DFT-LDA run on MgPb3S4 (#12), Ag_Mg, 1/6 substitution (remark: doubtful: it includes the strain energy of another functional's geometry) finished: substitution energy = 3.18 eV
PET-OMat-S (machine-learned potential) run on half-Heusler VCoGe, P_Ge, 1/8 substitution finished: substitution energy = -0.89 eV